TiSiO<sub>4</sub> (Pmn2<sub>1</sub>) | MACE-MPA-0 (machine-learned potential) | unit cell volume 111.8 Å³ | number of atoms in the cell 12
PrClF<sub>2</sub> (P-3m1) | r2SCAN+rVV10 | unit cell volume (8 atoms) 144.7 Å³
CaMg<sub>2</sub>Pt<sub>2</sub> (I4/mmm) | DFT-HSE06 | unit cell volume (10 atoms) 206.5 Å³
Cs<sub>2</sub>Pt (P6<sub>3</sub>/mmc) | PBE0 | unit cell volume (Z = 2) 237.6 Å³
CaY<sub>5</sub>Se<sub>6</sub> (C2/m) | DFT-PBEsol | unit cell volume (24 atoms) 556.4 Å³ | volume per atom 23.18 Å³
Ti2FeCoO6 (R3) | MACE-MPA-0 (machine-learned potential) | unit cell volume (hexagonal axes) 326.1 Å³ | number of atoms in the cell 30 | volume per atom 10.87 Å³
BePd<sub>3</sub>P<sub>16</sub>F<sub>48</sub> (F-43m) | DFT-r2SCAN | unit cell volume (Z = 4) 4521 Å³ | volume per atom 16.62 Å³
SrNiZn2 (R3m) | DFT-r2SCAN | unit cell volume (hexagonal axes) 250.2 Å³ | number of atoms in the cell 12
Yb (P63/mmc) | DFT-PBE (remark: doubtful) | unit cell volume 68.43 Å³ | number of atoms in the cell 2 | volume per atom 34.21 Å³
Rb<sub>7</sub>Na<sub>3</sub>Er<sub>4</sub>(IO<sub>3</sub>)F<sub>21</sub> (R3) | r2SCAN+rVV10 | unit cell volume (hexagonal axes) 1997 Å³ | number of formula units Z 3
In<sub>2</sub>Al<sub>5</sub>P<sub>2</sub>Sb<sub>5</sub> (Cm) | PET-OMat-S (machine-learned potential) | unit cell volume (28 atoms) 802.3 Å³
Zn<sub>2</sub>SnTe<sub>4</sub> (P-42m) | HISS+SOC | unit cell volume (Z = 1) 223.2 Å³
Mn2SiO4 (Pnma) | r2SCAN+rVV10 | unit cell volume 318.6 Å³ | number of atoms in the cell 28 | volume per atom 11.38 Å³
ZrPd2O6 (P-31m) | DFT-r2SCAN | unit cell volume (Z = 1) 102.0 Å³
Ba<sub>3</sub>Sr<sub>3</sub>Pb<sub>2</sub>SbGe<sub>3</sub> (C2) | DFT-HSE06 | unit cell volume (Z = 2) 836.6 Å³
V<sub>8</sub>Cr<sub>3</sub>W (C2/m) | SevenNet-l3i5 (machine-learned potential) | unit cell volume 314.4 Å³ | number of formula units Z 2
PdTeICl (P-1) | r2SCAN+rVV10 | unit cell volume 219.0 Å³ | number of formula units Z 2
In2PAs (Pmn21) | DFT-r2SCAN | unit cell volume (16 atoms) 433.4 Å³ | volume per atom 27.09 Å³
LaGa<sub>2</sub> (P6/mmm) | PW91 | unit cell volume 72.76 Å³ | number of formula units Z 1
Mg<sub>3</sub>Hg<sub>2</sub>STe<sub>4</sub> (R3m) | DFT-PBEsol | unit cell volume (hexagonal axes) 947.6 Å³ | number of formula units Z 3 | volume per atom 31.59 Å³
Li<sub>2</sub>Ba<sub>4</sub>Cd<sub>3</sub>As<sub>6</sub> (Cmcm) | r2SCAN+rVV10 | unit cell volume 1601 Å³ | number of formula units Z 4
Hf2Ti2Ni4Si3Ge (Cm) | DFT-HSE06 | unit cell volume (24 atoms) 360.8 Å³ | volume per atom 15.03 Å³
LiTlI<sub>2</sub> (Cmcm) | DFT-PBEsol | unit cell volume 560.9 Å³ | number of atoms in the cell 16 | volume per atom 35.05 Å³
InB<sub>2</sub>As<sub>3</sub> (P-3m1) | DFT (LDA) | unit cell volume 200.9 Å³ | number of atoms in the cell 12 | volume per atom 16.74 Å³
Sr<sub>2</sub>TiO<sub>4</sub> (Pbam) | PET-MAD-S 1.6+D3(BJ) (machine-learned potential) | unit cell volume (14 atoms) 190.8 Å³ | volume per atom 13.63 Å³
Ti<sub>2</sub>IrO<sub>6</sub> (P2<sub>1</sub>/c) | r2SCAN+U | unit cell volume 187.7 Å³ | number of formula units Z 2
alpha-SnO (P4/nmm) | PBE+D3(BJ) | unit cell volume 69.90 Å³ | number of formula units Z 2 | volume per atom 17.48 Å³
thortveitite-type In<sub>2</sub>Si<sub>2</sub>O<sub>7</sub> | DFT-PBEsol | unit cell volume (22 atoms) 265.2 Å³
Ti2TaMoCu2 (P4mm) | DFT-HSE06 | unit cell volume 90.32 Å³ | number of atoms in the cell 6
InGa<sub>12</sub>AlN<sub>14</sub> (Pmm2) | DFT-r2SCAN | unit cell volume 324.0 Å³ | number of atoms in the cell 28
ScCrO3 (R3c) | DFT-r2SCAN | unit cell volume (hexagonal axes) 315.3 Å³ | number of formula units Z 6
SnGeBi2Te5 (P1) | DFT-PBE | unit cell volume (Z = 1) 318.9 Å³ | volume per atom 35.43 Å³